DFT results

Formula	Space group	Case	Functional	Result	experiment
LiCo6P4	P-6m2	-	r²SCAN	near-Fermi-level density of states (DOS, window half-width ≈ 0.4 eV) 0.520 states/eV per atom	-
monoclinic Sr₃FeO₆	P2₁/c, monoclinic	-	r²SCAN	formation enthalpy -2.29 eV/atom	-
monoclinic BaPd₃Si₅	Cm, monoclinic	-	r²SCAN	density 5.69 g cm⁻³; energy above the convex hull of competing phases 104 meV atom⁻¹; cohesive energy 4.62 eV/atom; electronic density of states at the Fermi level N(E_F) 0.24 per eV per atom	-
rhombohedral Ba₃MnUS₆	R3̄c, rhombohedral	-	r²SCAN+rVV10 and HSE06	band center of the strongest IR absorption 173 1/cm; IR intensity of the most intense mode 2011 km/mol; total infrared absorption intensity 5148 km/mol; highest polar LO phonon frequency 302 1/cm	-
anhydrite (CaSO₄)	-	(001) facet	r²SCAN	surface formation energy 0.43 J m-2	-
rhombohedral Hf₃V₈In	R3m, rhombohedral	-	r²SCAN	K_0 112 GPa	-
orthorhombic CaGaO(BO₃)	Ccc2, orthorhombic	gallium-on-calcium antisite	r²SCAN with HSE06 band edges	ε(+/-) − E_v 4.16 eV; E_c − ε(+/-) 1.70 eV	-
tetragonal CuZn₂InSe₄	I4̄2m, tetragonal	-	r²SCAN	density 5.49 g cm⁻³; energy above the convex hull of competing phases 5 meV atom⁻¹; cohesive energy 3.12 eV/atom	-
triclinic C₂₆H₂₈O₄	P1̄, triclinic	-	r²SCAN+rVV10	hole effective mass m_h* at 4° to the [011] axis 1.4 m_0; m_h at 12° to [100] 26 m_0; hole effective mass m_h* at 24° to the [011̄] axis 35 m_0	-
wurtzite-stannite Cu₂ZnSiSe₄	-	silver at the silicon position, 1 out of 4	r²SCAN	substitutional energy 2.05 eV	-
tetragonal GeS₂	P4₂/nmc, tetragonal	-	r²SCAN+rVV10 shifted to the HSE06 gap	n_o(589 nm) 2.54; index of refraction for c-polarized light (589 nm) 2.55	GeS2 (amorphous): refractive index = 2.1635 (at 532 nm), refractive index = 2.2 (at 589 nm)
tetragonal SrTiO₃	I4/mcm, tetragonal	-	HSE06+BSE	exciton binding energy (lowest direct state) 0.394 eV; refractive index at 589 nm including excitonic effects 2.487	SrTiO3 (cubic, Pm-3m): refractive index = 2.41 (298 K)
monoclinic MgPSeS₂	C2/m, monoclinic	vacancy on the sulfur sublattice	DD-RSH-CAM	ε(2+/+) − E_v 0.24 eV; E_c − ε(2+/+) 3.84 eV; ε(+/0) − E_v 0.64 eV; E_c − ε(+/0) 3.45 eV; ε(0/-) − E_v 3.56 eV; E_c − ε(0/-) 0.52 eV	-
monoclinic Y₄Mg₃Ru₂	P2/m, monoclinic	-	r²SCAN	distance between nearest ruthenium atoms 2.46 angstrom; Y–Ru nearest-neighbor distance 2.73 angstrom; Mg–Ru nearest-neighbor distance 2.87 angstrom	-
monoclinic Cs₃CuHg₂F₉	C2/m, monoclinic	-	r²SCAN+U	Cu–F nearest-neighbor distance 1.94 angstrom; Hg–F nearest-neighbor distance 2.21 angstrom; Cs–F nearest-neighbor distance 3.02 angstrom	-
cubic Co₃MnTe₄	P4̄3m, cubic	-	r²SCAN+U and PBEsol+U	highest polar LO phonon frequency 223 1/cm	-